DFT results

With PBEsol, we obtain for RhPt2Zn (Cmmm, no. 65) (-1.5% biaxial strain parallel to (001)) a volume of 13.9 Å³ per atom.
With r²SCAN+U, we obtain for Cu3TaO4 (I23, no. 197) a volume of 13.4 Å³ per atom.